First-principles data

formula & symmetry & method & remark & unit cell volume (hexagonal axes, Z = 3) [Å³] \\
\hline
rhombohedral BiTl$_{2}$FeO$_{6}$ & #146 & PBEsol & not the ground state & 409.2 \\